Simulation summary

At the PET-OMat-S (machine-learned potential) level, La2IrAg in P21/m shows an incompressibility of 51 GPa.